First-principles data

PET-OMat-S (machine-learned potential) predicts that rock-salt indium(II) telluride has a unit cell volume (Z = 4) of 249.2 Å³.
PET-OMat-S (machine-learned potential) predicts that Ge3Si (P-4m2, no. 115) has a volume of the unit cell of 91.47 Å³ and a number of formula units Z of 1.
DFT-r2SCAN predicts that Ta3Ir4Al (P4/mmm, no. 123) has a conventional cell volume of 122.9 Å³ and a number of atoms in the cell of 8.
r²SCAN+rVV10 gives BaIn2Br4 (C2, no. 5) a conventional cell volume (Z = 4) of 931.3 Å³.